Values from experiment

[experimental] HfNbTaTiZr (bcc): Sommerfeld coefficient = 40 mJ/(mol K²)
[experimental] Ti (normal state, critically selected value): Sommerfeld coefficient = 3.3 mJ/(mol K²)
[experimental] Ti0.61Nb0.39: Sommerfeld coefficient = 9.5 mJ/(mol K²)
[experimental] NbN0.73C0.17 (Fm-3m, B1): Sommerfeld coefficient = 4.3 mJ/(mol K²)
[experimental] Ni (Fm-3m, fcc): Sommerfeld coefficient = 7.1 mJ/(mol K²)
[experimental] Tl (rough value): Sommerfeld coefficient = 1.5 mJ/(mol K²)
[experimental] U2Pt2In (tetragonal): Sommerfeld coefficient = 850 mJ/(mol K²)
[experimental] CeRhSi3 (I4mm, BaNiSn3 type, normal state): Sommerfeld coefficient = 110 mJ/(mol K²)
[experimental] LaNi5: Sommerfeld coefficient = 34 mJ/(mol K²)
[experimental] VB2: Sommerfeld coefficient = 4.7 mJ/(mol K²)
[experimental] Ti2AlC (MAX phase): Sommerfeld coefficient = 4.6 mJ/(mol K²)
[experimental] Pt: Sommerfeld coefficient = 6.7 mJ/(mol K²)
[experimental] UBe13 (extrapolated to 0 K): Sommerfeld coefficient = 1100 mJ/(mol K²)
[experimental] HfNi2Sn (Heusler): Sommerfeld coefficient = 6.4 mJ/(mol K²)
[experimental] Sn: Sommerfeld coefficient = 1.8 mJ/(mol K²)
[experimental] Yb4As3 (R3c, trigonal charge-ordered, approximate, low-temperature semimetal): Sommerfeld coefficient = 200 mJ/(mol K²)
[experimental] ZrN (nearly stoichiometric composition): Sommerfeld coefficient = 2.7 mJ/(mol K²)
[experimental] YB48: Sommerfeld coefficient = 3.2 mJ/(mol K²)
[experimental] La: Sommerfeld coefficient = 9 mJ/(mol K²)
[experimental] URhGe: Sommerfeld coefficient = 160 mJ/(mol K²)
[experimental] Nb0.139Mo0.323Ru0.347Rh0.091Pd0.100 (P63/mmc, hcp): Sommerfeld coefficient = 3.3 mJ/(mol K²)
[experimental] U (orthorhombic): Sommerfeld coefficient = 11 mJ/(mol K²)
[experimental] Hg (solid): Sommerfeld coefficient = 1.8 mJ/(mol K²)
[experimental] La6Ni6P17 (polycrystal, bcc): Sommerfeld coefficient = 45 mJ/(mol K²)